First-principles data

* CuRh(SO₄)₂ in C2/m: hybrid DFT (HSE06) unit-cell volume (Z = 2) 316.6 Å³
* Ac2Lu2Te5S in Cm: hybrid DFT (HSE06) conventional cell volume (20 atoms) 657.6 Å³
* ordered In₀.₅Al₀.₅P₀.₅Sb₀.₃₇₅As₀.₁₂₅ in R3m: PET-MAD-S 1.6 (machine-learned potential) unit cell volume (hexagonal axes, 48 atoms) 1279 Å³, volume per atom 26.64 Å³
* Cs3NbAl2C3 in P-62m: DFT-PBE volume of the unit cell (9 atoms) 206.4 Å³, volume per atom 22.93 Å³
* RuRh in Pmmn: AM05 cell volume 53.30 Å³, number of formula units Z 2, volume per atom 13.33 Å³
* PdTe₄ in C2/m: r2SCAN+rVV10 cell volume V 267.5 Å³, number of atoms in the cell 10
* Na₂Li₂Ca₈BiSb₃O₄ in Pmmm: r2SCAN+rVV10 unit-cell volume (20 atoms) 406.4 Å³
* B2 ScAl: DFT (r2SCAN) volume of the conventional unit cell 38.28 Å³, number of atoms in the cell 2
* TiSn₂ in I4/mmm: DFT (r2SCAN) unit cell volume 136.9 Å³, number of formula units Z 2, volume per atom 22.82 Å³
* Zn3TeO6 in C2: DFT (r2SCAN) unit-cell volume 230.6 Å³, number of atoms in the cell 20, volume per atom 11.53 Å³
* ordered Sn₀.₁₂₅Si₀.₃₇₅Ge₀.₅ in Amm2: PET-MAD-S 1.6 (machine-learned potential) volume of the unit cell (16 atoms) 370.0 Å³
* RhNiZn₂ in Fm3̄m: WC volume of the unit cell 199.8 Å³, number of atoms in the cell 16, volume per atom 12.49 Å³
* Mg₅Pd₄Ga in P4/mmm: DFT (r2SCAN) unit cell volume (Z = 1) 161.8 Å³, volume per atom 16.18 Å³
* Sc₆NiPd₅ in Immm: DFT (r2SCAN) volume of the conventional unit cell (24 atoms) 420.2 Å³
* Sc₄ZrN₂ in P3̄m1: DFT (r2SCAN) cell volume V (14 atoms) 237.3 Å³
* NiPd in P4/nmm: DFT-PBEsol volume of the unit cell 100.9 Å³, number of atoms in the cell 8
* CaIr₄CdB₄ in F222: DFT (r2SCAN) volume of the unit cell 573.2 Å³, number of atoms in the cell 40
* LuGa₂AlS₆ in R3: DFT (r2SCAN) conventional cell volume (hexagonal axes, Z = 3) 585.8 Å³, volume per atom 19.53 Å³
* Mo₂O₆·H₂O in R3: DFT (r2SCAN) unit cell volume (hexagonal axes) 1337 Å³, number of atoms in the cell 99
* AgHg₂InSeS₃ in Cm: hybrid DFT (HSE06) volume of the unit cell (Z = 2) 419.8 Å³
* Gd₄O₅ in P2: DFT (r2SCAN) unit cell volume (72 atoms) 1264 Å³
* Hf2Pt2GeSn in R3m: DFT (r2SCAN) unit cell volume (hexagonal axes) 365.4 Å³, number of formula units Z 3
* LTT La₂CoO₄: DFT (r2SCAN) unit cell volume (Z = 4) 386.1 Å³
* SrMg₂CO in P3m1: SevenNet-l3i5 (machine-learned potential) cell volume (Z = 1) 79.98 Å³